- hexagonal intermetallic KBaBi in P6₃/mmc: r²SCAN+rVV10 ΔE_f -0.94 eV per atom
- tetragonal intermetallic Ru₂FeNiAl₄ in P4mm: HSE06 ΔE_f -0.67 eV per atom